First-principles data

[r2SCAN+rVV10] P21/c Ca3WO6(10-1) on R-3m NaInS2(10-14): work of separation = 0.79 J/m², shortest distance across = 2.12 Å, interface dipole = -0.10 eV
[r2SCAN+rVV10] thorium oxytelluride (001) (P4/nmm)/gallium arsenide (110) (F-43m), coincidence cell 2: work of separation = 0.214 J/m², shortest distance across = 3.71 Å, interface dipole = 0.0373 eV
[r2SCAN+rVV10] InGaP2 (001) (P-4m2) [zincblende (100)]/Bi2OS2 (001) (P4/nmm): work of separation = 0.64 J/m², shortest distance across = 2.98 Å
[r2SCAN+rVV10] P42/mnm MgF2(100) on P213 RuSi(100): work of separation = 0.538 J/m², shortest distance across = 2.26 Å, interface dipole = 0.145 eV